Na2Ni3O5 (space group P-1) was studied in r2SCAN+U, where its E_f equals -1.32 eV/atom.
P63/mcm Y5Si3(0001) on Fm-3m Cu(111) was studied in r2SCAN+rVV10, where its work of separation equals 2.60 J/m2, its minimum interfacial distance equals 2.39 Å and its ΔΦ (Y5Si3 relative to Cu) equals -1.11 eV.